Calculated properties

r²SCAN predicts that V6PdPt (Pm-3) has an unscreened free-carrier plasma energy ħω_p of 2.55 eV, a lowest plasmon energy of 11.11 eV, a negative of the ratio of the real to the imaginary part of the permittivity at 633 nm of 0.30, a percentage of solar radiation absorbed by an opaque slab of 33 %, a daylight transmission at 10 nm thickness of 13 % and an average imaginary part of the interband relative permittivity (800–2500 nm) of 65.

r²SCAN gives NaCa6TiSi4O16(O2) (P-1) an average Bader volume of Na of 8.0 Å^3, an average Bader volume of Ca of 12.2 Å^3, an average Bader volume of Ti of 6.8 Å^3, an average Bader volume of Si of 2.9 Å^3 and an average Bader volume of O of 16.4 Å^3.

r²SCAN with spin–orbit coupling gives holes in BiGa2BO6 (C2/c) a Seebeck coefficient at room temperature and a carrier concentration of 1e+18 cm⁻³ of 658 μV/K, a Seebeck coefficient at room temperature and a carrier concentration of 1e+19 cm⁻³ of 460 μV/K, a Seebeck coefficient at room temperature and a carrier concentration of 1e+20 cm⁻³ of 265 μV/K and a Seebeck coefficient at room temperature and a carrier concentration of 1e+21 cm⁻³ of 98 μV/K.

r²SCAN+rVV10 predicts that Bi3InS6 (R3m) has a cutoff MFP giving half of the total lattice thermal conductivity at room temperature by the BTE with the r2SCAN meta-GGA of 18.7 nm, a directionally averaged lattice thermal conductivity κ_l at room temperature for a monoisotopic composition (Peierls–Boltzmann equation, r2SCAN) of 1.46 W m⁻¹ K⁻¹, a Γ_4ph/Γ_total of heat-carrying phonons at room temperature (r2SCAN, BTE) of 13.7 % and a lattice thermal conductivity along the most conductive direction at room temperature (BTE, r2SCAN) of 1.92 W m⁻¹ K⁻¹.

MACE-MPA-0 (machine-learned potential) gives Re8CrFeSi6 (I-42m) an aggregate shear-wave velocity V_S of 2.771 km s⁻¹ and a Debye temperature Θ_D from the average sound velocity of 393.8 K.

r²SCAN+rVV10 predicts that Tm2C2Te (C2/m) (temperature: 300) has a Γ_4ph/Γ_total of heat-carrying phonons at room temperature (r2SCAN, BTE) of 12.8 %, a cutoff MFP giving half of the total lattice thermal conductivity at room temperature by the BTE with the r2SCAN meta-GGA of 23.3 nm and a Δκ_L/κ_L from natural to isotopically pure composition (r2SCAN+vdW, 300 K) of 2.33 %.

r²SCAN+U+rVV10 gives BaMoCl6 (R-3) an ab-plane hole mass of 2.2 mₑ and a m_h* along c of 4.3 mₑ.

r²SCAN+rVV10 predicts that MgBeSn2As4 (I-4) has an atomic volume of 24.6 Å3/atom.

r²SCAN gives La2Pd6Si (P-3m1) a real part of the relative permittivity at 633 nm of 5.8 and an imaginary permittivity ε″ at 633 nm of 20.

r²SCAN+rVV10 predicts that C6H14N4O6 (P21/c) has an effective hole mass along a direction 4° from the a axis of 3.5 mₑ, a hole eff. mass (b direction) of 18 mₑ and a hole effective mass at 4° from the normal to the ab plane of 42 mₑ.

r²SCAN predicts that Ca5Ni4 (C2/m) has a maximum ρλ over the transport axes of 34.6 ×10⁻¹⁶ Ω m².

r²SCAN+U gives NiU3O10 (P-1) (evaluated at temperature T = 300 K) a phonon frequency at 50% of cumulative κ_lat (grain size 100 nm) of 64 cm⁻¹ and a phonon frequency at 90% of cumulative κ_lat (grain size 100 nm) of 289 cm⁻¹.

r²SCAN0 gives K2Hf3O6(O2) (P-1) a ΔE_f of -2.98 eV atom⁻¹.

r²SCAN predicts that MgGaAlO4 (P4122) has a highest linear electro-optical (Pockels) coefficient of 0.03 pm/V, a maximum n³r of 0.16 pm/V and a maximum n³r/ε with ε along the applied field of 0.02 pm/V.

HSE06 with spin–orbit coupling predicts that an InAs/CdxMg1−xSe (x = 0.25) heterostructure, pseudomorphic on GaSb(110) has a barrier height for holes going from InAs to Cd0.25Mg0.75Se of 1.475 eV, a calculated E_g(InAs) of 0.253 eV and a calculated E_g(Cd0.25Mg0.75Se) of 2.644 eV.

HSE06 gives Li5Ni7O12 (C2) a largest unsigned sphere-projected magnetic moment among nickel sites of 1.68 Bohr magnetons and a largest unsigned sphere-projected magnetic moment among oxygen sites of 0.11 Bohr magnetons.